Simulation summary

PET-OMAD-S (machine-learned potential) predicts that Ag2AlGaS4 (C2/m) has a unit-cell volume of 313.8 Å³ and a number of atoms in the cell of 16. r2SCAN predicts that TaRh (P4/mmm, No. 123) has a unit cell volume of 31.22 Å³ and a number of atoms in the cell of 2. r²SCAN+rVV10 predicts that Rb5YO4 (Pmmn, No. 59) has a cell volume V (20 atoms) of 492.0 Å³ and a volume per atom of 24.60 Å³. PBEsol predicts that Ba5TaSb3O15 (P3m1, No. 156) has a volume of the unit cell of 340.9 Å³ and a number of formula units Z of 1. SevenNet-0+D3(BJ) (machine-learned potential) gives RbK4AgSb2 (R-3m, No. 166) a conventional cell volume (hexagonal axes) of 879.2 Å³ and a number of atoms in the cell of 24. PET-OMat-S (machine-learned potential) predicts that In2MnTeO8 (Cmmm, No. 65) has a conventional cell volume (Z = 2) of 295.0 Å³ and a volume per atom of 12.29 Å³. SevenNet-0 (machine-learned potential) gives Sr2MgAl (P4mm, No. 99) a unit-cell volume (Z = 1) of 141.7 Å³ and a volume per atom of 35.43 Å³. PBE+U gives FeMn2F10 (Pc, No. 7) a volume of the unit cell of 361.1 Å³ and a number of formula units Z of 2.